Computed values

TiCaTlCl6 (C2/c, monoclinic) by r2SCAN+U+rVV10 => electron density of states mass 2.8 m_e, effective density of conduction states at 300 K 1.2e+20 per cm³, distance to the next conduction band of its spin 0.00 eV, distance to the conduction bottom of the other spin 0.62 eV, hole mass 6.7 m_e, hole density of states mass 5.8 m_e
ordered KI0.25Br0.5Cl0.25 (Imma, orthorhombic) by r2SCAN+rVV10 => electron density of states mass 0.39 m_e, effective density of conduction states at 300 K 6.1e+18 per cm³, distance to the next conduction band 0.96 eV, hole mass 2.4 m_e, hole density of states mass 4.1 m_e, effective density of valence states at 300 K 2.1e+20 per cm³
ordered Rb0.5K0.5TlBr2 (P2/m, monoclinic) by r2SCAN+rVV10 => electron density of states mass 0.46 m_e, effective density of conduction states at 300 K 7.7e+18 per cm³, distance to the next conduction band 0.59 eV, hole mass 2.9 m_e, hole density of states mass 4.3 m_e, effective density of valence states at 300 K 2.3e+20 per cm³
C12H9BrN2 (P-1, triclinic) by r2SCAN+rVV10 => electron density of states mass 4.3 m_e, effective density of conduction states at 300 K 2.2e+20 per cm³, distance to the next conduction band 0.26 eV, hole mass 13 m_e, hole density of states mass 14 m_e, effective density of valence states at 300 K 1.3e+21 per cm³
BiSmK2Se4 (P2/m, monoclinic) by r2SCAN+rVV10 => electron density of states mass 0.64 m_e, effective density of conduction states at 300 K 1.3e+19 per cm³, distance to the next conduction band 0.45 eV, hole mass 1.1 m_e, hole density of states mass 3.9 m_e, effective density of valence states at 300 K 1.9e+20 per cm³
BiCs5O (Immm, orthorhombic) by r2SCAN+rVV10 => electron density of states mass 0.20 m_e, effective density of conduction states at 300 K 2.3e+18 per cm³, distance to the next conduction band 1.36 eV, hole mass 0.88 m_e, hole density of states mass 3.4 m_e, effective density of valence states at 300 K 1.6e+20 per cm³
C14H24N2O16S2 (P-1, triclinic) by r2SCAN+rVV10 => electron density of states mass 15 m_e, effective density of conduction states at 300 K 1.5e+21 per cm³, distance to the next conduction band 0.11 eV, hole mass 18 m_e, hole density of states mass 9.7 m_e, effective density of valence states at 300 K 7.6e+20 per cm³
FrLiCdTe2 (I-4m2) by r2SCAN+rVV10 => electron density of states mass 0.18 m_e, effective density of conduction states at 300 K 1.9e+18 per cm³, distance to the next conduction band 1.20 eV, hole mass 1.3 m_e, hole density of states mass 2.3 m_e, effective density of valence states at 300 K 8.9e+19 per cm³
AlB12H12 (P-1, triclinic) by r2SCAN+rVV10 => electron density of states mass 5.4 m_e, effective density of conduction states at 300 K 3.2e+20 per cm³, distance to the next conduction band of its spin 0.00 eV, hole mass 9.1 m_e, hole density of states mass 7.7 m_e, effective density of valence states at 300 K 5.3e+20 per cm³
AuBiGd2O6 (P-1, triclinic) by r²SCAN => electron density of states mass 0.89 m_e, effective density of conduction states at 300 K 2.1e+19 per cm³, distance to the next conduction band of its spin 0.56 eV, hole mass 1.6 m_e, hole density of states mass 2.6 m_e, effective density of valence states at 300 K 1e+20 per cm³
Gd2CaPo4 (P2/m, monoclinic) by r2SCAN+rVV10 => electron density of states mass 0.61 m_e, effective density of conduction states at 300 K 1.2e+19 per cm³, distance to the next conduction band of its spin 0.06 eV, hole mass 0.52 m_e, hole density of states mass 0.64 m_e, effective density of valence states at 300 K 1.3e+19 per cm³
AgVOF4 (P21/c) by r²SCAN => electron density of states mass 35 m_e, effective density of conduction states at 300 K 5.2e+21 per cm³, distance to the next conduction band 0.00 eV, hole mass 6.7 m_e, hole density of states mass 9.0 m_e, effective density of valence states at 300 K 6.8e+20 per cm³
monoclinic hafnia by r²SCAN => electron density of states mass 1.9 m_e, effective density of conduction states at 300 K 6.4e+19 per cm³, distance to the next conduction band 0.54 eV, hole mass 2.5 m_e, hole density of states mass 3.7 m_e, effective density of valence states at 300 K 1.8e+20 per cm³
MgBa2S2Cl2 (I4/mmm, tetragonal) by r2SCAN+rVV10 => electron density of states mass 0.87 m_e, effective density of conduction states at 300 K 2e+19 per cm³, distance to the next conduction band 0.00 eV, hole mass 0.93 m_e, hole density of states mass 2.1 m_e, effective density of valence states at 300 K 7.8e+19 per cm³
AlFeCs2Se4 (C2, monoclinic) by r2SCAN+rVV10 => electron density of states mass 12 m_e, effective density of conduction states at 300 K 1.1e+21 per cm³, distance to the next conduction band of its spin 0.04 eV, hole mass 4.3 m_e, hole density of states mass 5.3 m_e, effective density of valence states at 300 K 3.1e+20 per cm³
brownmillerite GaMnSr2O5 by r2SCAN+U => electron density of states mass 1.6 m_e, effective density of conduction states at 300 K 5.1e+19 per cm³, distance to the next conduction band of its spin 2.08 eV, hole mass 2.5 m_e, hole density of states mass 2.5 m_e, effective density of valence states at 300 K 1e+20 per cm³
SnCaLi2Br6 (R3, rhombohedral) by r2SCAN+rVV10 => electron density of states mass 1.2 m_e, effective density of conduction states at 300 K 3.1e+19 per cm³, distance to the next conduction band 0.44 eV, hole mass 3.6 m_e, hole density of states mass 11 m_e, effective density of valence states at 300 K 9e+20 per cm³
BiMoO4F (C2/m) by r²SCAN => electron density of states mass 3.3 m_e, effective density of conduction states at 300 K 1.5e+20 per cm³, distance to the next conduction band 0.32 eV, hole mass 1.5 m_e, hole density of states mass 2.3 m_e, effective density of valence states at 300 K 8.8e+19 per cm³
tribarium tungstate (Ba3WO6) (R-3, rhombohedral) by r²SCAN => electron density of states mass 2.3 m_e, effective density of conduction states at 300 K 8.9e+19 per cm³, distance to the next conduction band 0.22 eV, hole mass 8.4 m_e, hole density of states mass 15 m_e, effective density of valence states at 300 K 1.5e+21 per cm³
BSeF (R3m, rhombohedral) by r2SCAN+rVV10 => electron density of states mass 3.0 m_e, effective density of conduction states at 300 K 1.3e+20 per cm³, distance to the next conduction band 1.41 eV, hole mass 0.54 m_e, hole density of states mass 2.2 m_e, effective density of valence states at 300 K 8.1e+19 per cm³
CuMn(SeO4)2 (C2/m) by r2SCAN+U => electron density of states mass 2.7 m_e, effective density of conduction states at 300 K 1.1e+20 per cm³, distance to the next conduction band of its spin 2.00 eV, hole mass 7.3 m_e, hole density of states mass 7.0 m_e, effective density of valence states at 300 K 4.6e+20 per cm³
SrBi2Se4 (Cmcm) by r2SCAN+rVV10 => electron density of states mass 0.24 m_e, effective density of conduction states at 300 K 2.9e+18 per cm³, distance to the next conduction band 0.13 eV, hole mass 0.61 m_e, hole density of states mass 1.7 m_e, effective density of valence states at 300 K 5.8e+19 per cm³
TlAgS2O8 (C2/m, monoclinic) by r²SCAN => electron density of states mass 0.76 m_e, effective density of conduction states at 300 K 1.7e+19 per cm³, distance to the next conduction band 3.61 eV, hole mass 5.4 m_e, hole density of states mass 11 m_e, effective density of valence states at 300 K 9.3e+20 per cm³
PdBi2O5 (Pnma, orthorhombic) by r²SCAN => electron density of states mass 2.9 m_e, effective density of conduction states at 300 K 1.2e+20 per cm³, distance to the next conduction band 0.00 eV, hole mass 3.7 m_e, hole density of states mass 7.6 m_e, effective density of valence states at 300 K 5.2e+20 per cm³
C5H4BrCl2CuN (C2/c, monoclinic) by r2SCAN+rVV10 => electron density of states mass 20 m_e, effective density of conduction states at 300 K 2.2e+21 per cm³, distance to the next conduction band of its spin 0.00 eV, hole density of states mass 17 m_e, effective density of valence states at 300 K 1.8e+21 per cm³, distance to the next valence band of its spin 0.10 eV
OsCuF7 (Imma, orthorhombic) by r²SCAN => electron density of states mass 7.6 m_e, effective density of conduction states at 300 K 5.3e+20 per cm³, distance to the next conduction band of its spin 0.48 eV, hole mass 5.2 m_e, hole density of states mass 7.1 m_e, effective density of valence states at 300 K 4.8e+20 per cm³
C25H31O2Rh (P1, triclinic) by r2SCAN+rVV10 => electron density of states mass 18 m_e, effective density of conduction states at 300 K 1.9e+21 per cm³, distance to the next conduction band 0.92 eV, hole density of states mass 24 m_e, effective density of valence states at 300 K 2.9e+21 per cm³, distance to the next valence band 0.54 eV
SrMg2ZnF8 (Cmmm) by r²SCAN => electron density of states mass 0.55 m_e, effective density of conduction states at 300 K 1e+19 per cm³, distance to the next conduction band 2.78 eV, hole mass 6.0 m_e, hole density of states mass 11 m_e, effective density of valence states at 300 K 9.2e+20 per cm³
ZnRbP3O9 (R32, rhombohedral) by r²SCAN => electron density of states mass 0.53 m_e, effective density of conduction states at 300 K 9.6e+18 per cm³, distance to the next conduction band 2.45 eV, hole mass 6.6 m_e, hole density of states mass 12 m_e, effective density of valence states at 300 K 1.1e+21 per cm³
Ca6N3ICl2 (P-3m1, trigonal) by r²SCAN => electron density of states mass 1.5 m_e, effective density of conduction states at 300 K 4.4e+19 per cm³, distance to the next conduction band 0.09 eV, hole mass 2.7 m_e, hole density of states mass 3.6 m_e, effective density of valence states at 300 K 1.7e+20 per cm³
Ba8P3NCl4 (R-3m, rhombohedral) by r2SCAN+rVV10 => electron density of states mass 0.88 m_e, effective density of conduction states at 300 K 2.1e+19 per cm³, distance to the next conduction band 0.01 eV, hole mass 6.3 m_e, hole density of states mass 7.2 m_e, effective density of valence states at 300 K 4.9e+20 per cm³
NaRuP2O8 (R-3, rhombohedral) by r²SCAN => electron density of states mass 7.3 m_e, effective density of conduction states at 300 K 4.9e+20 per cm³, distance to the next conduction band of its spin 0.11 eV, hole mass 6.1 m_e, hole density of states mass 6.0 m_e, effective density of valence states at 300 K 3.7e+20 per cm³